Compound & Space group & Functional & Absorptive part of the interband relative permittivity at 3 eV & Absorptive part of the interband relative permittivity at 5 eV \\
\hline
Ba2Ga2Al & C2/m & r2SCAN & 15 & 4.3 \\